Compound & Space group & Method & Remark & Result \\
\hline
ThPd2 & Cmcm & r2SCAN & - & total spin moment 0.00 μB/formula unit \\
β-K2Te2 & P63/mmc & r2SCAN+rVV10 & - & net moment 0.00 μB/formula unit \\
BaTb2MgO5 & I4/mcm & r2SCAN & 4f moments left out & net magnetic moment per f.u. 0.00 Bohr magnetons \\
Mg(VO)$_{2}$(PO$_{4}$)$_{2}$ & No. 14 & r2SCAN+U & - & magnetic moment per formula unit 0.00 μB \\
BeSiO3 & C2/c & r2SCAN & - & net magnetisation 0.00 μB per formula unit \\
FePdCo2 & I4/mmm & PBEsol & another spin order may be lower & net moment per formula unit 6.52 μB \\
platinum carbide (Pt$_{3}$C) & No. 12 & r2SCAN & the magnetic order is undecided & total magnetic moment per formula unit 0.2 μB \\
La2 Rb2 S6 U1 & C2/m, no. 12 & r2SCAN+rVV10 & - & total spin moment 0.00 μB/formula unit \\
lanthanum rhodium palladium arsenide (LaRhPdAs$_{2}$) & No. 129 & r2SCAN & - & magnetic moment 0.00 μB/formula unit \\
cesium vanadium oxide (CsVO$_{2}$) & No. 122 & r2SCAN+U & - & total magnetic moment 0.00 μB/formula unit \\
WMoRe$_{2}$ intermetallic & No. 225 & r2SCAN & - & total spin moment per formula unit 0.00 μB \\
CaNiSi2O6 & C2/c & r2SCAN+U & - & magnetic moment 0.00 μB/formula unit \\
thallium indium zirconium oxide (Tl$_{3}$InZr$_{2}$O$_{10}$) & No. 2 & r2SCAN & - & magnetic moment 0.00 μB/formula unit \\
Gd$_{4}$Si$_{3}$S$_{12}$ & No. 14 & r2SCAN & - & magnetic moment 14.00 μB per formula unit \\
lithium iron oxide (Li$_{8}$FeO$_{6}$) & No. 2 & r2SCAN+U & - & total magnetic moment 0.00 μB/formula unit \\
VNiPt$_{2}$ intermetallic & No. 139 & r2SCAN & - & magnetic moment per formula unit 0.00 μB \\